{"compound": "GeSiS4", "space_group": "I-4", "method": "PBEsol", "remark": "doubtful: two programs disagree under PBEsol", "average linear CTE at 300 K [×10⁻⁶ K⁻¹]": 12.17}